First-principles data

DFT (r2SCAN) gives Rb2LiPdF6 in I4/mmm a mean combined spin moment of each Pd atom and the polarization it induces of 1 μ_B.
r²SCAN+rVV10 predicts that AuCrTe2 in R-3m has a mean combined spin moment of each Cr atom and the polarization it induces of 3 μ_B.
DFT (r2SCAN) gives CrRh5Zn2 in I4/mmm a mean combined spin moment of each Cr atom and the polarization it induces of 1.83 μ_B.
DFT (r2SCAN) predicts that PdGeRuO6 in P42nm has a mean combined spin moment of each Ru atom and the polarization it induces of 2 μ_B.
DFT (r2SCAN) predicts that Bi4CoFe3O12 in P1 has a mean combined spin moment of each Co atom and the polarization it induces of 3.65 μ_B.
DFT (r2SCAN) gives Y2FeNiSi4 in Amm2 a mean combined spin moment of each Fe atom and the polarization it induces of 1.45 μ_B.
r²SCAN+rVV10 predicts that Cs2TaCl4F2 in C2/m has a mean combined spin moment of each Ta atom and the polarization it induces of 1 μ_B.
r²SCAN+U gives Ba2MnV2O8(OH) in P21/m a mean combined spin moment of each Mn atom and the polarization it induces of 4 μ_B.
DFT (r2SCAN) gives NbNiPt5 in P4/mmm a mean combined spin moment of each Ni atom and the polarization it induces of 1.78 μ_B.
r²SCAN+U gives Ba3MnTi2O8 in P-3m1 a mean combined spin moment of each Mn atom and the polarization it induces of 5 μ_B.
DFT (r2SCAN) gives V4Cr2Ga in R-3m (remark: The state that began with all its spins parallel has lost its moments, and lies 31 meV per spin above this order in r2SCAN, which is far less than parallel spins do in the model. So its spins don't follow the model, and none of these values can be relied on) a mean combined spin moment of each Cr atom and the polarization it induces of 2.41 μ_B.
r²SCAN+U gives CaMoF6 in R-3 a mean combined spin moment of each Mo atom and the polarization it induces of 2 μ_B.
r²SCAN+rVV10 predicts that NaAg2GeF8 in P2/m has a mean combined spin moment of each Ag atom and the polarization it induces of 0.50 μ_B.
DFT (r2SCAN) predicts that Cu(O2)F in Pmn21 has a mean combined spin moment of each Cu atom and the polarization it induces of 0.77 μ_B.
r²SCAN+U predicts that RaCoOsO6 in P312 has a mean combined spin moment of each Os atom and the polarization it induces of 1 μ_B.
r²SCAN+U gives EuIrP in P213 a mean combined spin moment of each Eu atom and the polarization it induces of 7 μ_B.
DFT (r2SCAN) gives ZrTi2V in P4/mmm a mean combined spin moment of each V atom and the polarization it induces of 3.21 μ_B.
r²SCAN+U gives Ba5Sm8Mn4O21 in I4/m a mean combined spin moment of each Mn atom and the polarization it induces of 5 μ_B.
DFT (r2SCAN) gives MnV4Se8 in F-43m a mean combined spin moment of each Mn atom and the polarization it induces of 4.57 μ_B and a mean combined spin moment of each V atom and the polarization it induces of 1.61 μ_B.
DFT (r2SCAN) gives Ti2FeIr2CuIn2 in P-4m2 a mean combined spin moment of each Fe atom and the polarization it induces of 1.92 μ_B.